Task: estimate the r2SCAN+rVV10 result for C2H6N3O4PS (space group Cc).
Answer: electron density of states mass 6.3 m_e, effective density of conduction states at 300 K 4e+20 per cm³, distance to the next conduction band 0.17 eV, hole mass 12 m_e, hole density of states mass 13 m_e and effective density of valence states at 300 K 1.2e+21 per cm³

Q: What does r2SCAN+rVV10 give for the orthorhombic Al4CO4 (110)/rhombohedral ZnTiO3 (0001) interface?
A: The work of separation is 1.35 J/m², the shortest distance across is 1.84 Å and the interface dipole is 0.785 eV.

Task: estimate the r²SCAN result for Y12Cu6Al (space group Im-3).
Answer: elastic constant (C11) 95.3 GPa, elastic constant (C12) 40.1 GPa and elastic constant (C44) 31.4 GPa

Q: What does r2SCAN+rVV10 give for Hf2TiV2Se10 (space group P-3m1)?
A: The density of states within about 0.4 eV of the Fermi level is 0.379 states/eV per atom, the spin polarisation near the Fermi level is 60.93 % and the largest spin moment on one atom is 1.460 μB.

Q: What does r2SCAN+rVV10 with HSE06 band edges give for a bixbyite Lu2O3 (110)/sulvanite-type Cu3TaTe4 (110) junction?
A: The valence offset (film less substrate) is -2.12 eV and the conduction offset (film less substrate) is 1.97 eV.

Task: estimate the GGA-PBEsol result for Ga2Al2In3P7 (space group Imm2, no. 44).
Answer: mean electronic relative permittivity 10.14 and long-wavelength refractive index (mean over directions) 3.184

Q: What does r2SCAN+U give for CaMnTi8(PO4)12 (space group R-3)?
A: The formation energy is -2.85 eV per atom.

Q: What does GGA-PBEsol give for CuCoAs (space group P4/nmm, no. 129)?
A: The density of states within about 0.4 eV of the Fermi level is 0.680 states/eV per atom, the spin polarisation near the Fermi level is 4.47 % and the largest spin moment on one atom is 0.131 μB.

Q: What does HSE give for La2TiVO6 (space group P21/c, no. 14)?
A: The sizes of the largest moments within atomic spheres (V) is 2.08 μB.

Q: What does r²SCAN give for Ba3InZr2O9 (space group P-3m1, no. 164)?
A: The magnetisation is 0.052 T and the spin polarisation at Fermi level is -93 %.

Q: What does r2SCAN+U+rVV10 give for RbNiRhBr6 (space group P312, no. 149)?
A: The net magnetic moment is 0.22 μB per atom.

Task: estimate the r²SCAN result for CaYCu2 (space group Fm-3m, no. 225).
Answer: wavelength (dip in reflectance) 420 nm and reflectance (dip in reflectance) 29 %

Q: What does HSE give for a C dopant on an O site in body-centered tetragonal NbO2 (space group I41/a, no. 88) (site 16f at 0.01 0.37 0.99) (remark: further charges may be stable; The perfect crystal gains by a distortion that a defect or a carrier set off in another calculation, so it is probably unstable at 0 K, and these numbers are for the undistorted form)?
A: The transition level above valence band (0/-1) is 0.93 eV, the transition level below conduction band (0/-1) is 0.56 eV, the transition level above valence band (-1/-2) is 1.02 eV and the transition level below conduction band (-1/-2) is 0.47 eV.

Q: What does r2SCAN+rVV10 give for AgMg2AlSe4 (space group I-42m, no. 121)?
A: The isochoric specific heat at 298 K is 0.367 J/(g K).

Task: estimate the r2SCAN+rVV10 shifted to the HSE06 gap result for Sr2I3Cl (space group C2/m).
Answer: refractive index at 589 nm (along b) 1.90, refractive index at 589 nm (at 29° from a) 1.90 and refractive index at 589 nm (at 54° from c) 1.92

Q: What does r²SCAN give for Ca8Pt2Sn (space group C2/m, no. 12)?
A: The width of hyperbolic range is 0.00 eV and the mean interband ε2 from 800 to 2500 nm is 29.

Q: What does r2SCAN+SOC give for FeNiAl2 (space group P4/mmm, no. 123)?
A: The orbital moments (spins along c, Ni) is 0.002 μB and the orbital moments (spins along a, Ni) is 0.006 μB.

Q: What does HSE give for matlockite-type PbIF?
A: The calculated band gap is 2.63 eV.

Q: What does r²SCAN give for the (10-10) surface of NaMo3S3 (space group P63/m)?
A: The work function is 3.72 eV.

Task: estimate the r2SCAN+rVV10 result for a random solid solution of In0.867Ru0.133Sb (space group F-43m, no. 216).
Answer: volume 33.2 Å³ per atom

Q: What does r²SCAN give for TaV2Sn (space group P4/mmm, no. 123)?
A: The log moment slope with log volume is 2.88 and the hydrostatic bulk modulus is 126 GPa.

Task: estimate the r²SCAN result for BaCa2MoN4 (space group Pbca, no. 61).
Answer: calculated least direct gap 2.75 eV

Q: What does the Wannier-Mott model (on r2SCAN's masses and permittivity) give for Ag2GeS3 (space group Cmc21, no. 36) (remark: by the Wannier-Mott model)?
A: The calculated binding energy of the exciton that the optical gap counts is 0.03 eV.

Q: What does r2SCAN with hybrid band edges give for amorphous Hf2La2O7 on 4H-SiC (remark: a learned potential made the glass)?
A: The hole barrier is 2.034 eV.

Q: What does r²SCAN give for Au8Zn2Ge (space group Cm)?
A: The electrons per atom (filled shells, Au 5d) is 9.7, the band centre from the Fermi level (filled shells, Au 5d) is -4.67 eV, the electrons per atom (filled shells, Zn 3d) is 10, the band centre from the Fermi level (filled shells, Zn 3d) is -7.74 eV, the electrons per atom (filled shells, Ge 4s) is 1.8 and the band centre from the Fermi level (filled shells, Ge 4s) is -8.45 eV.

Task: estimate the HSE result for BaMgF4 (space group Cmcm, no. 63) (+2% uniaxial strain along [010]).
Answer: longest distance from Ba to its first shell of neighbours 3.012 Å and mean transverse strain -0.250 %

Task: estimate the r²SCAN result for Co3PtAl4 (space group P4/mmm) (remark: the magnetic order is undecided).
Answer: largest atomic moment 1.05 μB, magnetisation 0.04 T, size of the spin polarisation at Fermi level 11 % and lead of parallel spins over the best other order -16 meV per magnetic atom

Q: What does r²SCAN give for SrMgIn2O5 (space group Pbam, no. 55)?
A: The formation energy is -2.32 eV per atom.

Q: What does r2SCAN with HSE06 band edges give for a Cl dopant on a S site in AgCuS (space group Pnma, no. 62) (in the growth that favours it most)?
A: The formation energy with Fermi level at valence band top (charge +1) is 0.70 eV, the formation energy with Fermi level at valence band top (charge 0) is 1.69 eV and the formation energy with Fermi level at valence band top (charge -1) is 2.45 eV.

Task: estimate the r²SCAN result for AuPaCl6 (space group P-1).
Answer: r2SCAN gap without the coupling 2.04 eV

Task: estimate the LDA result for Ti2NbMg (space group P4/mmm, no. 123).
Answer: density of states within about 0.2 eV of the Fermi level 1.328 states/eV per atom and mean Fermi velocity 2.528 10⁵ m/s

Q: What does PBEsol+DMFT at 600 K with a fixed double counting give for Ti6Co7Al17 (space group Fm-3m, no. 225) (double counting: fixed, bands: pbesol, kelvin: 600)?
A: The magnetic ions' share of the states at the poorer edge of the gap by DMFT, taken as 0 if there is no gap or a wide band sets it is 0.00 %.